First-principles data

1. yttrium metaborate (YB3O6) [P1, #1]: r²SCAN+rVV10 total spin moment 0.00 μB per formula unit
2. Bi2Hf3Sb [Cmcm, #63]: r²SCAN+rVV10 total magnetic moment per formula unit 0.00 μB
3. AgCs5S2 [P21/c, #14]: r2SCAN meta-GGA net magnetic moment 0.00 μB per formula unit
4. LaYCr2C3 [Cm]: r2SCAN meta-GGA magnetic moment 0.00 μB per formula unit
5. L12 Pd3V: optB88-vdW (remark: not the ground state; doubtful) net moment per formula unit 1.29 μB
6. AcAl2La2N3 [I4/mmm, #139]: r2SCAN meta-GGA total magnetic moment per formula unit 0.00 μB
7. Ga15PtSe40 [P1, #1]: r²SCAN+rVV10 (remark: the magnetic order is undecided) net magnetic moment 1.00 μB/formula unit
8. AlB2-type gadolinium diboride: r2SCAN meta-GGA net magnetic moment 7.40 μB/formula unit
9. CoSi2ThW [Cccm, #66]: r2SCAN meta-GGA (remark: the magnetic order is undecided) net magnetisation 0.9 μB per formula unit
10. SrRuO3 [P63/mmc]: HSE06 hybrid DFT (remark: other calculations of this phase find no net moment) total spin moment per formula unit 1.03 μB
11. Co2Ir3Ru [P-1, #2]: vdW-DF-cx (remark: not the ground state) total magnetic moment per formula unit 1.72 μB
12. BaKSb [F-43m, #216]: r2SCAN meta-GGA total magnetic moment 0.00 μB per formula unit
13. MnNbP [Pnma, #62]: GGA-PBE (remark: other calculations of this phase find no net moment) total magnetic moment per formula unit 1.06 μB
14. Cr3Lu2N10Sc5 [C2, #5]: HSE06+D3 magnetic moment 0.00 μB/formula unit
15. gadolinium hexaboride (GdB6) [Pm-3m, #221]: GGA-PBE (remark: in its own antiferromagnetic order) net magnetisation 0.00 μB per formula unit
16. Co2FeNPt [P4/mmm, #123]: TM net moment 6.24 μB/formula unit